MgGeSe2 in P63mc by r2SCAN+rVV10 => cell volume V 205.9 Å³, number of atoms in the cell 8
Na2Mn9O18 in Pbam by r2SCAN+U => unit cell volume 629.9 Å³, number of formula units Z 2, volume per atom 10.86 Å³
Sn2Ge3SiN8 in C2/m by MACE-MPA-0 (machine-learned potential) => unit cell volume (28 atoms) 307.4 Å³
HfWZn4 in F-43m by r²SCAN => unit-cell volume (24 atoms) 351.9 Å³
Sn3PtTe8 in C2/m by PBE+D3(BJ) => conventional cell volume 683.8 Å³, number of formula units Z 2
RbSb2 in C2/m by LDA => unit cell volume (Z = 4) 453.4 Å³, volume per atom 37.78 Å³
TiNbO4 in Cmmm by PBE => cell volume 136.2 Å³, number of atoms in the cell 12
2H-tungsten telluride by rev-vdW-DF2 => unit cell volume (6 atoms) 152.8 Å³, volume per atom 25.47 Å³
BaAl2Se4 in Cccm by r2SCAN+D4 => unit-cell volume 805.0 Å³, number of atoms in the cell 28, volume per atom 28.75 Å³
In2Al2P2SbAs in Pm by SevenNet-l3i5 (machine-learned potential) => cell volume 212.3 Å³, number of atoms in the cell 8
K2AgCoH6 in P-3m1 by PET-OMat-S (machine-learned potential) => volume of the unit cell (Z = 1) 144.8 Å³
IrNiSi2 in Pmn21 by PBE => conventional cell volume (8 atoms) 108.3 Å³
Ba2Si5O12 in P213 by r2SCAN0 => unit cell volume 862.6 Å³, number of atoms in the cell 76
Ni2SnAs in P-6m2 by r²SCAN => conventional cell volume 61.92 Å³, number of formula units Z 1
Zr4BN in Imma by r²SCAN => volume of the unit cell (Z = 4) 423.1 Å³
MnPd6Tl in I4mm by r²SCAN => cell volume 252.0 Å³, number of atoms in the cell 16, volume per atom 15.75 Å³
RuRh8 in I4/mmm by GFN1-xTB (tight binding) => volume of the unit cell 255.9 Å³, number of atoms in the cell 18
Mn5CoSi6 in Immm by HSE06 (remark: not the ground state; doubtful) => cell volume V 334.9 Å³, number of atoms in the cell 24, volume per atom 13.95 Å³
YInSe2 in Amm2 by SevenNet-0 (machine-learned potential) => conventional cell volume (8 atoms) 202.0 Å³, volume per atom 25.25 Å³
YPd2Ge2 in P4/nmm by PET-OMat-S (machine-learned potential) => conventional cell volume (10 atoms) 186.8 Å³, volume per atom 18.68 Å³
La2Pd3Cu2 in Cmcm by r²SCAN => unit cell volume 567.0 Å³, number of atoms in the cell 28, volume per atom 20.25 Å³
NaLiO2 in P3m1 by r²SCAN => cell volume 82.47 Å³, number of formula units Z 2, volume per atom 10.31 Å³
MgCd2Zn3Se6 in P31m by PET-OMat-S+D3(BJ) (machine-learned potential) => volume of the conventional unit cell 301.5 Å³, number of atoms in the cell 12
ordered InAs0.25Sb0.75 in P-4m2 by PBE => unit cell volume 277.8 Å³, number of atoms in the cell 8